Calculated properties

## magnesium zinc sulfide (Mg₃ZnS₄) in Cmmm, No. 65
SevenNet-0 (machine-learned potential) results
conventional cell volume (16 atoms): 280.5 Å³

## MgCdRh8Zn4Sn2 in I4/mmm
DFT (r2SCAN) results
conventional cell volume: 468.2 Å³
number of formula units Z: 2
volume per atom: 14.63 Å³

## B2 RuAl
revTPSS results
conventional cell volume (2 atoms): 26.48 Å³

## K₂Ge₂O₅ in P2₁/c, No. 14
DFT (r2SCAN) results
conventional cell volume (36 atoms): 634.3 Å³

## Mg-Pt compound Mg₆Pt in Cmcm, No. 63
DFT (r2SCAN) results
conventional cell volume (Z = 4): 572.0 Å³

## trigonal BaSi2 in P-3m1
DFT (r2SCAN) results
conventional cell volume (3 atoms): 76.68 Å³

## Mg-Nb-Ru-Ni compound MgNbRuNi in F-43m, No. 216
PET-OMat-S (machine-learned potential) results
conventional cell volume: 238.6 Å³
number of formula units Z: 4
volume per atom: 14.91 Å³

## cubic TaN
DFT (r2SCAN) results
conventional cell volume: 84.97 Å³
number of atoms in the cell: 8
volume per atom: 10.62 Å³

## copper mercury titanium telluride (Cu₂HgTiTe₄) in I-42m, No. 121
PET-MAD-S 1.6 (machine-learned potential) results
conventional cell volume: 464.5 Å³
number of atoms in the cell: 16

## BiB2AsO6 in P1
DFT (r2SCAN) results
conventional cell volume: 129.6 Å³
number of atoms in the cell: 10

## copper chromium fluoride (CuCrF₈) in I4/m, No. 87
r2SCAN+D4 results
conventional cell volume: 2155 Å³
number of formula units Z: 16
volume per atom: 13.47 Å³

## Tl3SmHo2S6 in C2/m
r2SCAN+rVV10 results
conventional cell volume: 620.9 Å³
number of formula units Z: 2